TiTaMo4 (No. 65)
functional: PBEsol
unit cell volume (Z = 2): 187.9 Å³
volume per atom: 15.66 Å³

Ba2CaTaO6 (No. 12)
functional: MACE-MPA-0 (machine-learned potential)
unit cell volume: 317.1 Å³
number of atoms in the cell: 20